Computed values

Crystal & Space group & Case & Functional & Remark & Result \\
\hline
SrBaN6Cl2 & Pm, monoclinic & - & B3LYP+SOC & - & mean atomic volume 19.2 Å^3/atom \\
GaAu4Mg3 & P4/mmm, tetragonal & - & MACE-MPA-0 (machine-learned potential) & - & elastic stiffness c44 14.22 GPa; Poisson's ratio (Voigt–Reuss–Hill average) 0.414; polycrystalline P-wave velocity 2.956 km/s; isotropic aggregate V_S 1.135 km/s; Debye temperature Θ_D from the average sound velocity 146.5 K \\
hexagonal BaBr2 & P-62m, hexagonal & - & r2SCAN+rVV10 and r2SCAN & signs depend on the cell's orientation & e11 -0.41 C/m² \\
Pt3Au6ZnHg2 & Cmm2 & - & r2SCAN+SOC & - & DOS within ~0.4 eV of E_F 0.318 states/eV per atom \\
RuPd4CoSi3 & Amm2 & - & HSE & - & enthalpy of formation -0.57 eV per atom \\
Tl2Zr3HfC2 & P3m1, trigonal & - & r²SCAN & - & net spin moment 0.00 μB per atom \\
HgAg2SiSe3S & Cm, monoclinic & - & r2SCAN+rVV10 & - & energy separation between the two highest valence bands 0.22 eV \\
C14H10CdN12S2 & P21/c, monoclinic & - & r2SCAN+rVV10 & - & per-atom electron population of the occupied H(1s) states 0.7; band center ε_1s − E_VBM of occupied H states -6.73 eV; per-atom electron population of the occupied S(3p) states 4.4; band center ε_3p − E_VBM of occupied S states -2.01 eV \\
IrCo8 & I4/mmm, tetragonal & - & r²SCAN & - & mass density 10.77 g/cc; cohesive energy 4.98 eV per atom; total DOS at the Fermi energy 0.71 per eV per atom \\
Y2LaK3Se6 & C2/m, monoclinic & - & r2SCAN+rVV10 & - & electron effective mass m_n* (density of states) 1.4 mₑ; effective density of states in the conduction band at 300 K 4.2e+19 cm⁻³; ΔE to next CB 0.26 eV; hole effective mass m_p* 0.84 mₑ; DOS effective mass m*_DOS (holes) 1.5 mₑ; effective density of states in the valence band at 300 K 4.8e+19 cm⁻³ \\
stannite SnBeCu2S4(110) surface & - & - & r2SCAN+rVV10 & may be polar & E_surf 0.71 J m⁻² \\
Zn6SrBa2 & P6/mmm, hexagonal & - & r²SCAN & - & CIELAB lightness L* 85; CIELAB a* (+ red, − green) -7; CIELAB b* 15; C* 16 \\
ScYBa2O5 & Cmc21, orthorhombic & - & r²SCAN & - & frequency of the highest polar LO mode 639 1/cm \\
TiCuRbTe2Se & P21/m, monoclinic & - & r2SCAN+rVV10 & - & per-atom electron population of the occupied Rb(4p) states 6.0; centroid of the occupied Rb 4p PDOS (E_F = 0) -12.04 eV; per-atom electron population of the occupied Cu(3d) states 9.8; centroid of the occupied Cu 3d PDOS (E_F = 0) -2.89 eV; per-atom electron population of the occupied Ti(3d) states 2.7; centroid of the occupied Ti 3d PDOS (E_F = 0) -2.82 eV \\
HoTmAg2Te4 & Cmm2 & - & r2SCAN+rVV10 & - & electron effective mass m_n* (density of states) 0.89 mₑ; effective density of states in the conduction band at 300 K 2.1e+19 cm⁻³; ΔE to next CB 0.07 eV; hole effective mass m_p* 0.43 mₑ; DOS effective mass m*_DOS (holes) 0.42 mₑ; effective density of states in the valence band at 300 K 6.7e+18 cm⁻³ \\
ZrRu (100) on LiCoO2 (10-14) & - & - & r2SCAN+rVV10 & - & closest atomic contact across the interface 2.10 Å; interface dipole (ID) 0.81 eV \\
a-Si0.3636N0.1818O0.4545 & - & F atom occupying an O site (F_{O}), site average & HSE & this method missed its lab check in oxides; a learned potential made the glass; HSE06 spreads holes too much in silica; only 3 of 6 sites gave a value & vertical CTL (0 → +1) vs. VBM 0.40 eV; vertical trap depth below the conduction band edge for q = 0 → +1 4.96 eV \\
BiAg2Cs & Pmmn, orthorhombic & constrained to the CsNa2Bi lattice & r2SCAN+rVV10 & - & DOS within ~0.4 eV of E_F 0.165 states/eV per atom \\
LuLa3Te2SeS & Pm, monoclinic & - & LDA & doubtful: it includes the strain energy of another functional's geometry & enthalpy of formation -1.77 eV per atom \\
SnCuZr & Pnma, orthorhombic & - & r²SCAN & - & unscreened intraband plasma energy 3.18 eV; minimum principal-axis bare plasma energy ħω_p,min 2.66 eV; energy of the lowest-lying plasmon 15.59 eV; fraction of incident sunlight absorbed by an opaque specimen 50 %; VLT (10 nm film) 27 %; width of the hyperbolic region 0.00 eV \\
La2NCl3(110) surface & Ibam, orthorhombic & terminated by a half layer of Cl over Cl, from the bulk band edges & r²SCAN & - & surface electron affinity (EA) 2.42 eV \\
Pt2HfSc3 & Pmc21, orthorhombic & - & r²SCAN & - & unscreened intraband plasma energy 2.33 eV; minimum principal-axis bare plasma energy ħω_p,min 2.01 eV; energy of the lowest-lying plasmon 13.51 eV; fraction of incident sunlight absorbed by an opaque specimen 50 %; VLT (10 nm film) 28 %; width of the hyperbolic region 0.00 eV \\
Mg3Pd5 & Pbam & - & r²SCAN & - & interband ε_2 at 3 eV 9.1; interband ε_2 at 5 eV 4.3 \\
Ti4In5Al2 & P2/m & - & r²SCAN & metallic, and in good metals electrons carry most of the heat & bulk/shear modulus ratio 1.49; v_l 5.15 km/s; transverse sound velocity 3.07 km/s; mean acoustic wave velocity 3.40 km/s; T_Debye 378 K; minimum phonon thermal conductivity 0.88 W/(m K) \\